Calculated properties

- hexagonal TaNbB₂ (P6̄m2, No. 187): PET-MAD-S 1.6 (machine-learned potential) volume of the unit cell 58.72 Å³, number of formula units Z 1
- monoclinic Ta₂MoO₆ (P2/m, No. 10): r2SCAN+U unit cell volume 214.2 Å³, number of atoms in the cell 18